Within r²SCAN, Ta3WC3 (P4/nmm) is found to have a unit cell volume (Z = 2) of 166.2 Å³. YPt2NiGa4 (R-3m) was studied in GGA-PBEsol, where its unit-cell volume (hexagonal axes, 24 atoms) equals 385.7 Å³. Ag3InI6 (P21) was studied in r2SCAN+rVV10, where its unit cell volume equals 744.0 Å³ and its number of formula units Z equals 2. Sb3AsO6 (R-3m) was studied in r2SCAN+D4, where its unit cell volume (hexagonal axes, 60 atoms) equals 1021 Å³. Within r²SCAN, NaBeVO4 (I-4) is found to have a volume of the unit cell of 179.2 Å³, a number of atoms in the cell of 14 and a volume per atom of 12.80 Å³. Mg2HfZrO6 (P4/mmm) was studied in MACE-MPA-0 (machine-learned potential), where its cell volume V equals 137.8 Å³ and its number of formula units Z equals 1. Mg2SbSe (R-3m) was studied in r²SCAN, where its conventional cell volume (hexagonal axes) equals 274.4 Å³, its number of formula units Z equals 3 and its volume per atom equals 22.87 Å³. Within r2SCANh, MnSn7O16 (R-3) is found to have a cell volume (hexagonal axes, 72 atoms) of 764.6 Å³. InRhTe2 (R-3m) was studied in MACE-MPA-0 (machine-learned potential), where its cell volume V (hexagonal axes) equals 374.4 Å³ and its number of formula units Z equals 3. Heusler LuCu2In (Fm-3m) was studied in GGA-PBE, where its cell volume (16 atoms) equals 284.1 Å³. Within r²SCAN, Ba3Pd4P4 (Pmmm) is found to have a cell volume of 238.4 Å³, a number of formula units Z of 1 and a volume per atom of 21.67 Å³. Within r²SCAN, Li2Al2Te3Se (C2) is found to have a unit cell volume of 452.8 Å³, a number of atoms in the cell of 16 and a volume per atom of 28.30 Å³.